monoclinic Ag2 Cd1 Ge1 Se3 Te1 (space group Cm, #8), point defect v_{Ag}, in the growth limit that most favours this defect by r2SCAN+rVV10 with HSE06 band edges → energy of defect formation with the Fermi level at the gap centre 0.14 eV
monoclinic Ag2 S5 Sr2 Zr1 (space group C2/m, #12), electrons by r2SCAN+SOC (remark: The undoped crystal's own electrons and holes change the coefficient by 10 μV/K or more up to 10¹⁸ per cm³ at 600 K and up to 10¹⁹ at 900 K, and the second set's often at heavier doping and lower temperature too. Those values hang on the gap, and on giving electrons and holes the same relaxation time. r2SCAN usually makes a gap too narrow. HSE06 gives these bands a gap of 1.16 eV) → maximum PF/τ at 300 K 6.6 ×10¹⁰ W/(m K² s), maximum PF/τ at 600 K 15 ×10¹⁰ W/(m K² s), maximum PF/τ at 900 K 23 ×10¹⁰ W/(m K² s)
orthorhombic In3 Na1(110) slab (space group Pnma, #62) by r2SCAN → WF 3.72 eV
trigonal Ga1 P1 S1 Si1 (space group P3m1, #156) by r2SCAN and r2SCAN+rVV10 → high-frequency relative permittivity 7.11, ε_ionic 1.46, refractive index n 2.67, optical birefringence 0.489, reflectance in the transparent region below the gap 0.207, αe 13.6 Å³ per formula unit
tetragonal Al1 Ca2 N4 Ta1(100) slab (space group I-4, #82) by r2SCAN → valence band maximum below the vacuum level 3.74 eV
tetragonal Ca5 Cu1 In4 (space group P4/mmm, #123) by r2SCAN → C11 54.2 GPa, C12 26.3 GPa, C13 33.4 GPa, C33 49.7 GPa, C44 32.5 GPa, C66 35.5 GPa
NaAgF5 (space group C2/c) by r2SCAN → real part of the relative permittivity at 633 nm 1.7, imaginary dielectric function ε2(633 nm) 0.38
triclinic C14H16Cu2N8S4 (space group P-1, #2) by PBEsol+SOC → magnetic moment 0.05 μ_B/atom
trigonal Ag1 Co1 H6 Li2 (space group P-3m1, #164) by r2SCAN → Co NQCC (absolute value) 39.7 MHz, frequency of the uppermost Co NQR line 8.51 MHz, principal component of the electric field gradient at the silver site -20.4 ×10²¹ V/m², ηQ(Ag) 0.00, principal component of the electric field gradient at the hydrogen site 0.97 ×10²¹ V/m², ηQ(H) 0.25
antiferroelectric lead magnesium tungstate by r2SCAN → effective mass of electrons 2.20 mₑ
orthorhombic Al2 Ca3 Ge3 (space group Pnma, #62) by r2SCAN → C44 55.4 GPa, C55 38.9 GPa, C66 50.5 GPa
triclinic C28H28P6 (space group P-1, #2) by r2SCAN+rVV10 → calculated energy gap 3.15 eV